formula & space group & method & result \\
\hline
GaCuPt$_2$ & #139 & r2SCAN meta-GGA & unit cell volume 111.4 Å³; number of atoms in the cell 8 \\
RbFe2As2 & I4/mmm & GGA-PBEsol & unit cell volume (Z = 2) 197.3 Å³ \\
Sr$_{3}$LaWN$_{5}$ & Cmcm & r2SCAN meta-GGA & unit cell volume 783.6 Å³; number of formula units Z 4 \\
molybdic anhydride (MoO$_3$) & #63 & rev-vdW-DF2 & unit cell volume (Z = 4) 203.6 Å³ \\
AlGa$_2$ScN$_4$ & #65 & MACE-MPA-0 (machine-learned potential) & unit cell volume 158.8 Å³; number of formula units Z 2 \\
Sc2Te3 & Immm & PET-OMAD-S+D3(BJ) (machine-learned potential) & unit cell volume (10 atoms) 267.3 Å³ \\
TaMo4 & I4/mmm & r2SCAN meta-GGA & unit cell volume 160.6 Å³; number of formula units Z 2; volume per atom 16.06 Å³ \\
Mg$_2$Ge$_3$S$_3$Se$_2$ & #166 & SOGGA & unit cell volume (hexagonal axes, Z = 3) 582.4 Å³ \\